Computed values

At the r²SCAN level, monoclinic AgGaSSe (Cc, #9) shows a position of the strongest Raman peak of 210 cm⁻¹, a percentage share of the strongest Raman line in the spectrum's area of 45, a Raman efficiency dS/dΩ of the most intense line of 2900 ×10⁻⁹ per cm per sr, a combined scattering efficiency of all Raman-active modes of 6400 ×10⁻⁹ per cm per sr and an average high-frequency dielectric constant ε_∞ of 6.93.